Calculated properties

According to a photodiode's simulation (drift-diffusion, with HSE06's gap and AMSET on r2SCAN's bands), SrHfO$_3$ (Pnma) (wavelength: 193, thickness: 2000, diameter: 80, bias: 5, gap: HSE06, bands: semilocal) has a photodiode bandwidth of 2.86 GHz, a quantum efficiency at 193 nm of 100 %, a bandwidth-efficiency product of 2.86 GHz and a saturation current density of 690.2 A/cm².
At the a photodiode's simulation (drift-diffusion, with HSE06's gap and AMSET on r2SCAN's bands) level, Na2Mg2(SO4)3 (C2/c) (remark: for evenly absorbed light, since the calculation absorbs none) shows a photodiode bandwidth of 0.93 GHz and a saturation current density of 272.5 A/cm².